Simulation summary

compound	space group	system	functional	result	lab value
CuMg₂	Fddd, No. 70	-	r2SCAN	ΔE_f -0.1 eV per atom	formation enthalpy = -29.5 kJ/mol, or -0.102 eV/atom (orthorhombic, 298 K)
Ni₂UGe₂	I4/mmm, No. 139	-	r2SCAN	width of the hyperbolic region 0.00 eV; mean ε2 over 800–2500 nm (interband only, no Drude term) 37	-
TaNaN₂	R3̄m, No. 166	under 7.5 GPa	r2SCAN	volume change -4.748 %	-
Mo₂LaSrO₈	I4̄, No. 82	-	r2SCAN+U	nearest-neighbour bond length d(Mo–O) 1.78 Å; nearest-neighbour bond length d(La–O) 2.46 Å; nearest-neighbour bond length d(Sr–O) 2.58 Å	-
PtNi₆Co₅	Cmmm, No. 65	-	r2SCAN	C44 138 GPa; C55 139 GPa; C66 169 GPa	-
IrAg₂RbCl₆	R3̄, No. 148	-	r2SCAN+rVV10	V_zz(Cl) 16.6 ×10²¹ V/m²; η of the EFG at Cl 0.14; magnitude of e²qQ/h at the Cl site 32.7 MHz; highest pure quadrupole resonance frequency of chlorine 16.4 MHz	-
Rh₅Ba₂Si₄	Fmmm, No. 69	-	r2SCAN	C11 235 GPa; C12 59.4 GPa; C13 104 GPa; C22 141 GPa; C23 102 GPa; C33 172 GPa	-
FeCo₂Si	Fm3̄m, No. 225	shear strain of +1.8% between the [001] and [110] directions	MACE-MPA-0 (machine-learned potential)	elastic strain energy 1.699 meV atom⁻¹; shear stress component 2.733 GPa	-